- YV2Ga2 (space group I4/mmm): SevenNet-0 (machine-learned potential) unit-cell volume (10 atoms) 178.1 Å³, volume per atom 17.81 Å³
- AuSnBi (space group F-43m): rev-vdW-DF2 unit cell volume 339.4 Å³, number of formula units Z 4
- Ca4CoSe5 (space group R-3m): DFT (PBEsol) conventional cell volume (hexagonal axes) 678.0 Å³, number of formula units Z 3
- SnCGeSi5 (space group Pmm2): mBEEF unit cell volume (Z = 1) 151.6 Å³